Computed values

cubic YAlF6 in Fm-3m by DFT (LDA) → unit-cell volume (Z = 4) 485.1 Å³
orthorhombic Ba3SrCa4Sb4 in Amm2 by DFT-r2SCAN → unit-cell volume 890.6 Å³, number of atoms in the cell 24